Simulation summary

[rev-vdW-DF2] monoclinic PbSnI4 (P21/m): unit cell volume (Z = 2) = 509.3 Å³, volume per atom = 42.44 Å³
[rev-vdW-DF2] Ge2NbSbTe5 (P3m1): unit cell volume (9 atoms) = 253.1 Å³, volume per atom = 28.12 Å³